formula & symmetry & theory & constant-volume heat capacity (Cv, 50 K) [J/(mol K)] & constant-volume heat capacity (Cv, 100 K) [J/(mol K)] & constant-volume heat capacity (Cv, 200 K) [J/(mol K)] & constant-volume heat capacity (Cv, 298 K) [J/(mol K)] & constant-volume heat capacity (Cv, 600 K) [J/(mol K)] & constant-volume heat capacity (Cv, 1000 K) [J/(mol K)] \\
\hline
MoNiP2 & P63/mmc & r²SCAN & 10.8 & 38.0 & 72.8 & 86.0 & 96.0 & 98.4 \\
BaFe2(P2O7)2 & P-1 & r²SCAN+U & 50 & 136 & 262 & 338 & 449 & 494 \\
Ac2GeCl2 & #164 & r²SCAN+rVV10 & 55.0 & 95.5 & 116.0 & 120.5 & 123.5 & 124.5 \\
WFeB & #62 & r²SCAN & 9.0 & 27.3 & 49.5 & 60.3 & 70.5 & 73.2 \\